Crystal; Space group; Functional; Remark; Result
orthorhombic Ag2La3Pd; Cmmm; DFT-r2SCAN; -; "Ag 4d orbital occupancy per atom 9.7; Ag 4d-band center vs. EF (occupied states) -5.03 eV"
film of tetragonal NbRu(101) on hexagonal WC(11-20); -; r2SCAN+rVV10; -; "ideal work of separation 5.04 J m⁻²; shortest nearest-neighbour distance across the interface 2.05 angstrom; CPD -0.324 eV"
monoclinic CdRb2Se6U2; C2/m; r2SCAN+rVV10; -; "intraband plasma frequency 0.35 eV; root-mean-square Fermi velocity 0.94 ×10⁵ m/s; ρλ 418 ×10⁻¹⁶ Ω m²; lowest Drude plasma frequency 0.02 eV; highest plasma frequency ωp in any direction 0.50 eV; product of bulk resistivity and mean free path (ρ0λ) along the optimal axis 210 ×10⁻¹⁶ Ω m²"
monoclinic AlF4Tl; C2/c; DFT-r2SCAN; -; "NN Al–F separation 1.77 angstrom; NN Tl–F separation 2.68 angstrom"
orthorhombic Ga5Ru6Sb; Immm; DFT-r2SCAN; -; "ε2 at 3 eV excluding the intraband (Drude) term 12; ε2 at 5 eV excluding the intraband (Drude) term 5.6"
Ca2Pd2Sn; Immm; DFT-r2SCAN; -; "colour parameter L* 78; CIELAB a* (+ red, − green) 2; CIELAB yellow-blue coordinate b* 8; CIE 1976 a,b chroma 8"
tetragonal ordered Ba0.5Sr0.5Te2; P4/nbm; r2SCAN+SOC; The undoped crystal's own electrons and holes change the coefficient by 10 μV/K or more up to 10¹⁸ per cm³ at 600 K and up to 10¹⁹ at 900 K, and the second set's often at heavier doping and lower temperature too. Those values hang on the gap, and on giving electrons and holes the same relaxation time. r2SCAN usually makes a gap too narrow. HSE06 gives these bands a gap of 0.94 eV; "intrinsic Seebeck coefficient at 300 K with DOS scattering 823 uV/K; intrinsic Seebeck coefficient at 600 K with DOS scattering 455 uV/K; intrinsic Seebeck coefficient at 900 K with DOS scattering 315 uV/K"
triclinic ordered KSe0.5S2.5; P1; r2SCAN+SOC; -; "valence-band spin splitting 0.00 meV; valence-band spin-splitting strength αv 0.06 eV Å; spin-orbit-induced spin splitting in the conduction band 71 meV"
trigonal Al4Na2O7; P-3; DFT-PBEsol; -; ΔHf -2.8 eV per atom
tetragonal Mg4SeTe4Zn; I-4m2; AM05; -; ΔHf -0.8 eV per atom
Ti3MoB4; Pm; DFT-r2SCAN; -; cell volume per atom 10 Å3/atom
Ba2Zn3Ge; Fmmm; DFT-r2SCAN; -; density of states at the Fermi level 0.37 per eV per atom
tetragonal AgAlTe2(110) on cubic AlSb(110); -; r2SCAN+rVV10 with HSE06 band edges; not checked against measurements; "VBO (AgAlTe2 relative to AlSb) -0.50 eV; CBO (AgAlTe2 relative to AlSb) -0.09 eV"
trigonal ordered SnI1.5Br0.5; P-3m1; r2SCAN+rVV10; -; ΔHf -0.6 eV per atom
V6AlAs; Pm-3; r2SCAN+SOC; -; orbital magnetic moment of vanadium with spins along the a axis -0.004 μ_B
orthorhombic F2KNO; Pnma; DFT-r2SCAN; -; "absolute value of the nuclear quadrupole coupling constant of nitrogen 6.25 MHz; position of the highest-frequency peak in the nitrogen NQR spectrum 4.70 MHz; EFG Vzz (O) 2.73 ×10²¹ V/m²; asymmetry parameter of the electric field gradient at O 0.00; absolute value of the nuclear quadrupole coupling constant of oxygen 1.69 MHz; position of the highest-frequency peak in the oxygen NQR spectrum 0.507 MHz"